First-principles data

intermetallic Ca3RhSn (space group Fmmm) | r²SCAN | energy above hull 97 meV/atom | cohesive energy 3.51 eV/atom | states at Fermi level 0.33 per eV per atom | unenhanced Sommerfeld coefficient 3.90 mJ/(mol K²) | density 4.29 g/cm³ | formation energy with spin-orbit coupling -0.521 eV/atom
BaNbAs (space group P4/nmm) | r2SCAN+rVV10 | energy above hull 107 meV/atom | cohesive energy 4.90 eV/atom | states at Fermi level 0.27 per eV per atom | unenhanced Sommerfeld coefficient 1.92 mJ/(mol K²) | density 5.61 g/cm³
Er2(SeO3)3 (erbium selenite) (space group P-1) | r²SCAN | vibrational entropy (50 K) 32 J/(mol K) | vibrational entropy (100 K) 99 J/(mol K) | vibrational entropy (200 K) 224 J/(mol K) | vibrational entropy (298 K) 322 J/(mol K) | vibrational entropy (600 K) 531 J/(mol K) | vibrational entropy (1000 K) 700 J/(mol K)
AgAl with 2 of 10 Al atoms replaced by Zn | r²SCAN | volume change on forming from the elements -0.187 % | heat of formation -0.0112 eV/atom | energy above competing phases 0.015 eV/atom
pyroxene-type BiGaO3 | harmonic phonons in HSE06 (as a correction to r2SCAN's) | vibrational entropy at 298 K by HSE06 118.5 J/(mol K) | harmonic heat capacity at 298 K by HSE06 99.0 J/(mol K) | ratio of the lowest phonon gap's upper edge to its lower (1 if there is no gap) by HSE06 1.07 | highest phonon at Γ without the LO shift by HSE06 750 cm⁻¹ | most imaginary phonon (negative, or 0 if there is none) by HSE06 0 cm⁻¹ | lowest optical phonon at Γ (negative if imaginary) by HSE06 13 cm⁻¹
iron indium silicide (Fe2InSi) (space group P4/mmm) | PBEsol+DMFT | electronic heat capacity coefficient γ 27.748 mJ/(mol K²)
AlSiCN (space group P3m1) | r²SCAN | isochoric heat capacity (50 K) 1.2 J/(mol K) | isochoric heat capacity (100 K) 10.0 J/(mol K) | isochoric heat capacity (200 K) 35.6 J/(mol K) | isochoric heat capacity (298 K) 56.4 J/(mol K) | isochoric heat capacity (600 K) 84.4 J/(mol K) | isochoric heat capacity (1000 K) 93.6 J/(mol K)
LiH (lithium hydride) (space group Fm-3m) | PET-OMAD-S (machine-learned potential) (remark: doubtful) | mean linear thermal expansion coefficient at 300 K 11.06 10⁻⁶/K | mean Grüneisen parameter at 300 K 0.444 | heat capacity at constant pressure at 300 K 27.56 J/(mol K) | entropy at 298.15 K 18.630 J/(mol K) [experimental value: linear thermal expansion coefficient 35.2 10⁻⁶/K (NaCl type, 293 K, true coefficient, dilatometry), heat capacity 27.87 J/(mol K) (298 K), standard entropy 20.01 J/(mol K) (298 K)]